{"compound": "Ta6O13", "space_group": "C2/m", "method": "DFT-r2SCAN", "perceptual lightness L*": 56, "CIELAB red-green coordinate a*": 5, "CIE 1976 b* coordinate": 8, "CIE 1976 a,b chroma": 10}
{"compound": "cubic PtRuScY", "space_group": "F-43m", "method": "DFT-r2SCAN", "perceptual lightness L*": 72, "CIELAB red-green coordinate a*": 9, "CIE 1976 b* coordinate": 6, "CIE 1976 a,b chroma": 11}
{"compound": "CaScAu2", "space_group": "P4/mmm", "method": "DFT-r2SCAN", "perceptual lightness L*": 65, "CIELAB red-green coordinate a*": 11, "CIE 1976 b* coordinate": -3, "CIE 1976 a,b chroma": 11}
{"compound": "tetragonal Cu2PrSn2", "space_group": "P4/nmm", "method": "DFT-r2SCAN", "perceptual lightness L*": 79, "CIELAB red-green coordinate a*": -1, "CIE 1976 b* coordinate": 1, "CIE 1976 a,b chroma": 1}